Simulation summary

formula	symmetry	theory	result
Mn2CoSb	Imm2	r2SCAN	antimony 5p occupation number per atom 4.0; occupied Sb 5p band center relative to the Fermi level -4.85 eV
cubic HfMnZn4	F-43m, no. 216	r2SCAN	hafnium 5d occupation number per atom 3.7; occupied Hf 5d band center relative to the Fermi level -2.28 eV; manganese 3d occupation number per atom 5.8; occupied Mn 3d band center relative to the Fermi level -2.51 eV; zinc 3d occupation number per atom 9.9; occupied Zn 3d band center relative to the Fermi level -7.83 eV
K2Sc2Sb2O	I4/mmm	r²SCAN+rVV10	antimony 5p occupation number per atom 4.3; occupied Sb 5p band center relative to the Fermi level -1.64 eV; oxygen 2p occupation number per atom 5.0; occupied O 2p band center relative to the Fermi level -4.61 eV
rhombohedral SrCr3(BO3)4	R32, no. 155	r²SCAN+U	chromium 3d occupation number per atom 4.0; occupied Cr 3d band center relative to the Fermi level -2.50 eV; boron 2p occupation number per atom 1.0; occupied B 2p band center relative to the Fermi level -5.24 eV; oxygen 2p occupation number per atom 5.0; occupied O 2p band center relative to the Fermi level -3.67 eV
monoclinic FeRhP6	C2/m, no. 12	r2SCAN	iron 3d occupation number per atom 7.0; occupied Fe 3d band center relative to the Fermi level -1.91 eV; rhodium 4d occupation number per atom 8.2; occupied Rh 4d band center relative to the Fermi level -3.31 eV; phosphorus 3p occupation number per atom 3.4; occupied P 3p band center relative to the Fermi level -4.08 eV
orthorhombic ordered BaIn0.75Al0.25	Pmm2, no. 25	r2SCAN	barium 5p occupation number per atom 6.0; occupied Ba 5p band center relative to the Fermi level -14.20 eV; indium 5s occupation number per atom 1.5; occupied In 5s band center relative to the Fermi level -5.09 eV; indium 5p occupation number per atom 2.8; occupied In 5p band center relative to the Fermi level -1.28 eV
monoclinic Bi11Sb	Cm, no. 8	r²SCAN+rVV10	bismuth 6s occupation number per atom 1.9; occupied Bi 6s band center relative to the Fermi level -10.93 eV; bismuth 6p occupation number per atom 3.1; occupied Bi 6p band center relative to the Fermi level -2.69 eV; antimony 5s occupation number per atom 1.8; occupied Sb 5s band center relative to the Fermi level -9.15 eV
C13H8AgF3N4O3S2	P-1	r²SCAN+rVV10	silver 4d occupation number per atom 9.8; band center ε_4d − E_VBM of occupied Ag states -1.99 eV; carbon 2p occupation number per atom 2.5; band center ε_2p − E_VBM of occupied C states -5.56 eV; oxygen 2p occupation number per atom 4.9; band center ε_2p − E_VBM of occupied O states -3.47 eV
tetragonal Ba2CoPdN	P4/mmm, no. 123	r2SCAN	barium 5p occupation number per atom 6.0; occupied Ba 5p band center relative to the Fermi level -13.41 eV; cobalt 3d occupation number per atom 7.6; occupied Co 3d band center relative to the Fermi level -2.01 eV; palladium 4d occupation number per atom 9.7; occupied Pd 4d band center relative to the Fermi level -2.11 eV
rhombohedral Mg6In12Ga	R-3, no. 148	r2SCAN	gallium 4p occupation number per atom 2.6; occupied Ga 4p band center relative to the Fermi level -3.51 eV
monoclinic Ba8RhAu2	C2/m, no. 12	r²SCAN+rVV10	barium 5p occupation number per atom 6.0; occupied Ba 5p band center relative to the Fermi level -14.43 eV; rhodium 4d occupation number per atom 9.1; occupied Rh 4d band center relative to the Fermi level -1.92 eV; gold 5d occupation number per atom 9.8; occupied Au 5d band center relative to the Fermi level -4.90 eV
monoclinic Y3RuSi3	C2/m, no. 12	r2SCAN	yttrium 4d occupation number per atom 2.1; occupied Y 4d band center relative to the Fermi level -2.19 eV; ruthenium 4d occupation number per atom 7.5; occupied Ru 4d band center relative to the Fermi level -2.52 eV; silicon 3p occupation number per atom 2.9; occupied Si 3p band center relative to the Fermi level -2.98 eV
monoclinic Zr2CoNi	P21/m, no. 11	r2SCAN	zirconium 4d occupation number per atom 3.2; occupied Zr 4d band center relative to the Fermi level -2.15 eV; cobalt 3d occupation number per atom 7.9; occupied Co 3d band center relative to the Fermi level -1.88 eV; nickel 3d occupation number per atom 8.8; occupied Ni 3d band center relative to the Fermi level -2.28 eV
orthorhombic YScCmSbO7	Imma, no. 74	r2SCAN	oxygen 2p occupation number per atom 5.0; band center ε_2p − E_VBM of occupied O states -3.10 eV
MnFeIrGe	Pmn21	r2SCAN	germanium 4s occupation number per atom 1.4; occupied Ge 4s band center relative to the Fermi level -10.35 eV; germanium 4p occupation number per atom 3.2; occupied Ge 4p band center relative to the Fermi level -5.00 eV
orthorhombic Ta2AuAl	Pmmm, no. 47	r2SCAN	tantalum 5d occupation number per atom 4.1; occupied Ta 5d band center relative to the Fermi level -2.29 eV; gold 5d occupation number per atom 9.4; occupied Au 5d band center relative to the Fermi level -5.56 eV; aluminum 3p occupation number per atom 2.4; occupied Al 3p band center relative to the Fermi level -3.58 eV